First-principles data

According to r2SCAN with spin–orbit coupling, holes in gallium(III) telluride (Imm2, orthorhombic) (remark: The undoped crystal's own electrons and holes change the coefficient by 10 μV/K or more up to 10¹⁸ per cm³ at 600 K and up to 10¹⁹ at 900 K, and the second set's often at heavier doping and lower temperature too. Those values, of which some even have their sign reversed, hang on the gap, and on giving electrons and holes the same relaxation time. r2SCAN usually makes a gap too narrow. HSE06 gives these bands a gap of 0.92 eV) has a thermoelectric power (TEP) at 600 K with doping of 1e+18 per cubic centimetre of 298 μV/K, a thermoelectric power (TEP) at 600 K with doping of 1e+19 per cubic centimetre of 403 μV/K, a thermoelectric power (TEP) at 600 K with doping of 1e+20 per cubic centimetre of 212 μV/K and a thermoelectric power (TEP) at 600 K with doping of 1e+21 per cubic centimetre of 49 μV/K.
According to HSE06 with spin–orbit coupling, holes in HgMgSeS (R3m, rhombohedral) has a thermoelectric power (TEP) at 600 K with doping of 1e+18 per cubic centimetre of 564 μV/K, a thermoelectric power (TEP) at 600 K with doping of 1e+19 per cubic centimetre of 368 μV/K, a thermoelectric power (TEP) at 600 K with doping of 1e+20 per cubic centimetre of 190 μV/K and a thermoelectric power (TEP) at 600 K with doping of 1e+21 per cubic centimetre of 80 μV/K.
According to HSE06 with spin–orbit coupling, electrons in 6H-perovskite MgBa3Sb2O9 has a thermoelectric power (TEP) at 600 K with doping of 1e+18 per cubic centimetre of -465 μV/K, a thermoelectric power (TEP) at 600 K with doping of 1e+19 per cubic centimetre of -271 μV/K and a thermoelectric power (TEP) at 600 K with doping of 1e+20 per cubic centimetre of -106 μV/K.
According to r2SCAN with spin–orbit coupling, holes in rhombohedral neodymium oxyfluoride has a thermoelectric power (TEP) at 600 K with doping of 1e+18 per cubic centimetre of 770 μV/K, a thermoelectric power (TEP) at 600 K with doping of 1e+19 per cubic centimetre of 572 μV/K, a thermoelectric power (TEP) at 600 K with doping of 1e+20 per cubic centimetre of 373 μV/K and a thermoelectric power (TEP) at 600 K with doping of 1e+21 per cubic centimetre of 175 μV/K.
At the r2SCAN with spin–orbit coupling level, holes in GaNaK2P2 (Ibam, orthorhombic) shows a thermoelectric power (TEP) at 600 K with doping of 1e+18 per cubic centimetre of 767 μV/K, a thermoelectric power (TEP) at 600 K with doping of 1e+19 per cubic centimetre of 569 μV/K, a thermoelectric power (TEP) at 600 K with doping of 1e+20 per cubic centimetre of 371 μV/K and a thermoelectric power (TEP) at 600 K with doping of 1e+21 per cubic centimetre of 177 μV/K.
According to r2SCAN with spin–orbit coupling, electrons in IrYBa3O6 (R-3c, rhombohedral) has a thermoelectric power (TEP) at 600 K with doping of 1e+18 per cubic centimetre of -717 μV/K, a thermoelectric power (TEP) at 600 K with doping of 1e+19 per cubic centimetre of -519 μV/K, a thermoelectric power (TEP) at 600 K with doping of 1e+20 per cubic centimetre of -323 μV/K and a thermoelectric power (TEP) at 600 K with doping of 1e+21 per cubic centimetre of -144 μV/K.
According to HSE06 with spin–orbit coupling, electrons in byströmite (magnesium antimonate) has a thermoelectric power (TEP) at 600 K with doping of 1e+18 per cubic centimetre of -433 μV/K, a thermoelectric power (TEP) at 600 K with doping of 1e+19 per cubic centimetre of -241 μV/K and a thermoelectric power (TEP) at 600 K with doping of 1e+20 per cubic centimetre of -86 μV/K.
According to HSE06 with spin–orbit coupling, electrons in HgCu2SiTe2Se2 (C2, monoclinic) has a thermoelectric power (TEP) at 600 K with doping of 1e+18 per cubic centimetre of -366 μV/K, a thermoelectric power (TEP) at 600 K with doping of 1e+19 per cubic centimetre of -207 μV/K and a thermoelectric power (TEP) at 600 K with doping of 1e+20 per cubic centimetre of -105 μV/K.